DFT (r2SCAN) run on LaSc2Zn (P4/mmm, no. 123) finished: width of hyperbolic range = 0.22 eV, mean interband ε2 from 800 to 2500 nm = 36
DFT (r2SCAN) run on Ag4Ga8La (I4/mmm, no. 139) finished: width of hyperbolic range = 0.00 eV, mean interband ε2 from 800 to 2500 nm = 69
DFT (r2SCAN) run on Ir4Sc5Sn (P4/mmm, no. 123) finished: width of hyperbolic range = 0.00 eV, mean interband ε2 from 800 to 2500 nm = 46
DFT (r2SCAN) run on CaMg2Sr3 (P4/mmm, no. 123) finished: width of hyperbolic range = 0.00 eV, mean interband ε2 from 800 to 2500 nm = 23
DFT (r2SCAN) run on SrRh2As2 (P4/nmm) finished: width of hyperbolic range = 0.00 eV, mean interband ε2 from 800 to 2500 nm = 32
DFT (r2SCAN) run on Ga2Y3Zn3 (Cmcm, no. 63) finished: width of hyperbolic range = 0.00 eV, mean interband ε2 from 800 to 2500 nm = 38
DFT (r2SCAN) run on CaPd4P2 (Cmmm) finished: width of hyperbolic range = 0.00 eV, mean interband ε2 from 800 to 2500 nm = 45
DFT (r2SCAN) run on SrAuIn3 (I4mm) finished: width of hyperbolic range = 0.00 eV, mean interband ε2 from 800 to 2500 nm = 21
DFT (r2SCAN) run on BBa2PPd6 (R-3m, no. 166) finished: width of hyperbolic range = 0.00 eV, mean interband ε2 from 800 to 2500 nm = 26
DFT (r2SCAN) run on AuRu2Zr3 (P4/mmm, no. 123) finished: width of hyperbolic range = 0.00 eV, mean interband ε2 from 800 to 2500 nm = 38
DFT (r2SCAN) run on AlIrMg (P-62m, no. 189) finished: width of hyperbolic range = 0.00 eV, mean interband ε2 from 800 to 2500 nm = 44
DFT (r2SCAN) run on BiO6PdSn (P-31c, no. 163) finished: width of hyperbolic range = 0.00 eV, mean interband ε2 from 800 to 2500 nm = 3.5
DFT (r2SCAN) run on Cu3Al2 (R-3m) finished: width of hyperbolic range = 0.00 eV, mean interband ε2 from 800 to 2500 nm = 7.3
DFT (r2SCAN) run on Ag5Ga8Zn (I-4, no. 82) finished: width of hyperbolic range = 0.00 eV, mean interband ε2 from 800 to 2500 nm = 97
DFT (r2SCAN) run on CeFeH5 (Immm, no. 71) finished: width of hyperbolic range = 0.74 eV, mean interband ε2 from 800 to 2500 nm = 3.3
DFT (r2SCAN) run on AgCa6Ir2 (Immm, no. 71) finished: width of hyperbolic range = 0.00 eV, mean interband ε2 from 800 to 2500 nm = 31